DFT results

## Ti2Zr4B3C (C2)
PET-OMAD-S (machine-learned potential) results
shear modulus (VRH average): 64.40 GPa
VRH-averaged elastic modulus E: 164.6 GPa
polycrystalline Poisson's ratio ν (Hill average): 0.278
longitudinal sound speed in the polycrystalline material: 6.144 km s⁻¹
vt (polycrystal): 3.408 km s⁻¹
θD from elastic constants: 457.0 K

## Rh2PtTi2Al2 (P2_1/m), m/n superlattice, m = 2, n = 2
PBEsol results
shear modulus (VRH average): 78.49 GPa
VRH-averaged elastic modulus E: 205.1 GPa
polycrystalline Poisson's ratio ν (Hill average): 0.306
longitudinal sound speed in the polycrystalline material: 5.752 km s⁻¹
vt (polycrystal): 3.038 km s⁻¹
θD from elastic constants: 406.8 K